DFT results

When Na8TiAs4 (space group Fd-3m) is calculated with r2SCAN meta-GGA, the ratio of bulk to shear moduli (K/G) is 1.77, the speed of sound (longitudinal) is 4.19 km s⁻¹, the transverse speed of sound is 2.38 km s⁻¹, the average speed of sound is 2.65 km s⁻¹, the θ_D is 270 K and the minimum lattice thermal conductivity κ_min is 0.59 W m⁻¹ K⁻¹.
When holes in BaSnO2 (space group P21/c) is calculated with r2SCAN+SOC, the peak relaxation-time-normalized power factor at 300 K is 8.6 ×10¹⁰ W/(m K² s), the peak relaxation-time-normalized power factor at 600 K is 19 ×10¹⁰ W/(m K² s) and the peak relaxation-time-normalized power factor at 900 K is 29 ×10¹⁰ W/(m K² s).
We ran HSE06 hybrid DFT on Hf5NbCo4 (space group P4/mmm) and found that its D(E) averaged from about 0.2 eV below to about 0.2 eV above E_F is 0.390 states/eV per atom, its spin polarization near E_F is 28.01 % and its highest spin magnetic moment among all atomic sites is 1.692 μ_B.
We ran HSE06 hybrid DFT on electrons in CsK2Ho(PO4)2 (space group P-3m1) and found that its Seebeck coefficient at 900 K and a carrier concentration of 1e+18 cm⁻³ is -542 μV/K, its Seebeck coefficient at 900 K and a carrier concentration of 1e+19 cm⁻³ is -346 μV/K and its Seebeck coefficient at 900 K and a carrier concentration of 1e+20 cm⁻³ is -168 μV/K.
We ran r2SCAN meta-GGA on PuSF (space group P4/nmm) and found that its optical reflectivity R at 450 nm is 19 %, its optical reflectivity R at 550 nm is 18 %, its optical reflectivity R at 633 nm is 18 % and its optical reflectivity R at 650 nm is 17 %.
We ran RS-DDH on LiIO3 (space group P63) (at 2.5 GPa) and found that its calculated direct gap E_g,dir is 5.860 eV.
When Sr4TaP (space group P-3m1) is calculated with r2SCAN meta-GGA (remark: the magnetic order is undecided), the net spin moment is 0.01 μB/atom.
When Ca on Al's site next to N on O's site in alpha-Al2O3 (space group R-3c) is calculated with HSE06 hybrid DFT (remark: Ca_Al–N_O(+4) can rearrange into a lower defect; Ca_Al–N_O(+4) may not be converged; the host may rearrange around Ca_Al–N_O(+4)), the metastable (+4/+3) thermodynamic transition level above the valence band edge is 0.63 eV and the metastable (+4/+3) thermodynamic transition level below the conduction band edge is 7.48 eV.
We ran Boltzmann equation in r2SCAN on Ba3Ta4O12 (space group Im-3m) and found that its off-diagonal share of the lattice thermal conductivity at 300 K from r2SCAN Boltzmann transport is 4.90 % and its mean relative phonon linewidth at 300 K (BTE, r2SCAN) is 1.15 %.
When SrCuTaS4 (space group P21/m) is calculated with r2SCAN+rVV10, the mean Bader atomic volume of strontium is 19.8 Å^3, the mean Bader atomic volume of copper is 13.7 Å^3, the mean Bader atomic volume of tantalum is 14.2 Å^3 and the mean Bader atomic volume of sulfur is 30.7 Å^3.
We ran BEEF-vdW on Hf7Te (space group Fm-3m) and found that its V/N is 22.0 Å^3/atom.
When Mg3PtGa3Si2 (space group P-62m) is calculated with r2SCAN meta-GGA, the bulk modulus B is 90 GPa.